Calculated properties

HSE06 hybrid DFT gives Mg2ScPd2 (space group C2/m) (-0.8% uniaxial strain along [001]) (remark: doubtful: the k-mesh, or the interpolation on it, may be too coarse) a D(E) averaged from about 0.2 eV below to about 0.2 eV above EF of 0.334 states/eV per atom.
HSE06 hybrid DFT predicts that the CaC2-type YC2(001) surface (film thickness 12.3 Å) has a D(E) averaged from about 0.2 eV below to about 0.2 eV above EF of 0.246 states/eV per atom.
HSE06 hybrid DFT predicts that Ti3Pd5 (space group P4/mmm) (+0.8% biaxial strain in the (110) plane) (remark: doubtful: the k-mesh, or the interpolation on it, may be too coarse) has a D(E) averaged from about 0.2 eV below to about 0.2 eV above EF of 0.417 states/eV per atom.
DFT-LDA predicts that hexagonal Ga3CoSc3Ge2 (space group P-62m) (ε_[1-100] = +0.75%, uniaxial) has a D(E) averaged from about 0.2 eV below to about 0.2 eV above EF of 0.329 states/eV per atom.
DFT (PBEsol) predicts that AlScZr2 (space group P4mm) has a D(E) averaged from about 0.2 eV below to about 0.2 eV above EF of 0.951 states/eV per atom, a mean Fermi velocity ⟨vF⟩ of 2.870 10⁵ m/s, a Hill-averaged shear modulus GH of 36.59 GPa, an E_Hill of 96.58 GPa, a C11 of 149.9 GPa and a C12 of 35.00 GPa.
LDA+SOC gives orthorhombic ordered Sn0.4Si0.6 (space group Imm2) (pressurized to 6 GPa) a D(E) averaged from about 0.2 eV below to about 0.2 eV above EF of 0.081 states/eV per atom.
MS2 predicts that cubic ZrGe (space group Fm-3m) has a D(E) averaged from about 0.2 eV below to about 0.2 eV above EF of 0.240 states/eV per atom and a mean Fermi velocity ⟨vF⟩ of 4.720 10⁵ m/s.
HSE06 hybrid DFT gives tetragonal HgZr4Hf (space group P4/mmm) a D(E) averaged from about 0.2 eV below to about 0.2 eV above EF of 0.805 states/eV per atom.
TM predicts that Ti5C4 (space group I4/m) has a D(E) averaged from about 0.2 eV below to about 0.2 eV above EF of 0.287 states/eV per atom.
HSE06 hybrid DFT gives cubic Pt2Nb (space group Fd-3m) a D(E) averaged from about 0.2 eV below to about 0.2 eV above EF of 1.042 states/eV per atom, a Hill-averaged shear modulus GH of 118.8 GPa, an E_Hill of 310.4 GPa, a C11 of 376.6 GPa, a C12 of 213.5 GPa and a C44 of 152.7 GPa.
DFT-LDA gives tetragonal NiCo3Mn4 (space group P4/mmm) a D(E) averaged from about 0.2 eV below to about 0.2 eV above EF of 1.050 states/eV per atom, a spin polarization near the Fermi level of 48.27 %, a Hill-averaged shear modulus GH of 104.4 GPa, an E_Hill of 270.9 GPa, a C11 of 318.0 GPa and a C12 of 184.6 GPa.
HSE06 hybrid DFT predicts that NbRh2 (space group Cmcm) (on the lattice of WRh2) has a D(E) averaged from about 0.2 eV below to about 0.2 eV above EF of 0.588 states/eV per atom.
DFT (PBEsol) predicts that orthorhombic Ga3Hf2 (space group Cmcm) has a D(E) averaged from about 0.2 eV below to about 0.2 eV above EF of 0.389 states/eV per atom.
DFT (PBEsol) predicts that trigonal ordered CGe0.5Si0.5 (space group P3m1) has a D(E) averaged from about 0.2 eV below to about 0.2 eV above EF of 0.207 states/eV per atom.
DFT (PBEsol) gives hcp Ta a D(E) averaged from about 0.2 eV below to about 0.2 eV above EF of 1.287 states/eV per atom and an E − E(Cccm) of 182.3 meV atom⁻¹.
r2SCAN meta-GGA predicts that alpha-PdTi (ε_[100] = -1.2%, uniaxial) has a D(E) averaged from about 0.2 eV below to about 0.2 eV above EF of 1.031 states/eV per atom, a mean Fermi velocity ⟨vF⟩ of 3.201 10⁵ m/s, a strain energy Es of 0.873 meV atom⁻¹ and a stress along the uniaxial loading direction (positive for tension) of -1.978 GPa.